compound; symmetry; theory; colour CIELAB (L*); colour CIELAB (a*); colour CIELAB (b*); colour CIELAB (C*)
ScMgPd14; P4/mmm; DFT-r2SCAN; 83; 1; 4; 4
ZrMnNiAl5; I4mm; DFT-r2SCAN; 77; 2; 2; 3
BiScNbO6; P4_2nm; DFT-r2SCAN; 53; 6; 5; 7
AcRh3Sn2; P6/mmm; DFT-r2SCAN; 78; 11; 10; 15
Ca2PdGa6; C2/m; DFT-r2SCAN; 84; -1; 2; 2
TiNi2Ga5; I4/mmm; DFT-r2SCAN; 80; -2; 0.00; 2
SrAg2GaAl; P4/nmm; DFT-r2SCAN; 90; -3; 6; 7
Hf5Sn3N; P6_3/mcm; DFT-r2SCAN; 74; 1; 1; 2
Au3Sb; Pm-3m; DFT-r2SCAN; 85; 0.00; -1; 1
Mo3OsBe8; P3m1; DFT-r2SCAN; 80; 3; -1; 3
Ca3Ag3Ga8; Immm; DFT-r2SCAN; 82; 0.00; 0.00; 1
CaPdZn; Pnma; DFT-r2SCAN; 86; -6; 11; 12
ZrCoNiAl; F-43m; DFT-r2SCAN; 78; 1; 16; 16
TiMoB2; Pmc2_1; DFT-r2SCAN; 77; 2; 5; 5
LaScPd5Si2; P4/mmm; DFT-r2SCAN; 82; -5; 13; 14
Ca2P; I4/mmm; r2SCAN+rVV10; 57; 3; -9; 9
Cu3GeS4; Pmn21; DFT-r2SCAN; 55; -6; -1; 6
La4GaGe2; I-42d; DFT-r2SCAN; 75; -1; 3; 3
Y6Ir5Au; Immm; DFT-r2SCAN; 75; 9; 16; 18
Ti2Rh2Sn; P4/mbm; DFT-r2SCAN; 81; 0.00; 2; 2